DFT results

| Crystal | Method | Remark | Cahill–Pohl κ$_{min}$ at 300 K [W/m-K] | Cahill-Pohl lower limit to the thermal conductivity at high T [W/m-K] | Longitudinal sound velocity v$_l$ [km/s] | v$_T$ [km/s] |
|---|---|---|---|---|---|---|
| amorphous (Hf$_{0.53}$Ti$_{0.47}$)O$_2$ | r2SCAN+rVV10 | a learned potential made the glass | 1.0 | 1.2 | 5.31 | 2.77 |
| amorphous Hf-Ga-Zr-O (cation ratio Hf:Ga:Zr = 67:27:6) | r2SCAN+rVV10 | a learned potential made the glass | 0.91 | 1.0 | 4.78 | 2.43 |
| amorphous S-Ge-Te (36 at.% Ge and 14 at.% Te, balance S) | r2SCAN+rVV10 | a learned potential made the glass; its conductivities tend to be high | 0.33 | 0.33 | 2.64 | 1.47 |
| amorphous Zr-Al-Hf-O (cation ratio Zr:Al:Hf = 48:32:20) | r2SCAN+rVV10 | a learned potential made the glass | 1.1 | 1.3 | 5.96 | 3.13 |
| amorphous Sb-Se-Ge (41 at.% Se and 13 at.% Ge, balance Sb) | r2SCAN+rVV10 | a learned potential made the glass; its conductivities tend to be high | 0.29 | 0.29 | 2.42 | 1.32 |
| amorphous Sn-Mg-Ga-O (cation ratio Sn:Mg:Ga = 71:22:7) | r2SCAN+rVV10 | a learned potential made the glass | 1.0 | 1.2 | 5.61 | 2.97 |
| amorphous S-Se-In (19 at.% Se and 10 at.% In, balance S) | r2SCAN+rVV10 | a learned potential made the glass; its conductivities tend to be high | 0.30 | 0.30 | 2.42 | 1.29 |
| amorphous HZO (Zr:Hf = 85:15) | r2SCAN+rVV10 | a learned potential made the glass | 1.1 | 1.2 | 5.85 | 3.05 |